[hybrid DFT (HSE06)] aluminum nitride (AlN), Ga_Al–Zn_Al center: total magnetisation (charge state +1) = 2 μ_B, total magnetisation (charge state 0) = 1 μ_B, total magnetisation (charge state -1) = 0 μ_B
[hybrid DFT (HSE06)] theta-Al2O3 (C2/m), Ga_Al: total magnetisation (charge state 0) = 0 μ_B
[hybrid DFT (HSE06)] indium gallium zinc oxide (InGaZnO4) (P2/m), Al_Zn, ordered alloy: total magnetisation (charge state +1) = 0 μ_B
[hybrid DFT (HSE06)] zinc oxide (ZnO), Ag_Zn–Na_Zn center: total magnetisation (charge state 0) = 2 μ_B, total magnetisation (charge state -1) = 1 μ_B, total magnetisation (charge state -2) = 0 μ_B
[hybrid DFT (HSE06)] gallium nitride (GaN), Sn_Ga–Sn_Ga center: total magnetisation (charge state +2) = 0 μ_B, total magnetisation (charge state +1) = 1 μ_B
[hybrid DFT (HSE06)] monoclinic ZrO2 (P21/c), Ca_Zr–Si_Zr center (remark: the host may rearrange around Ca_Zr–Si_Zr(0)): total magnetisation (charge state 0) = 0 μ_B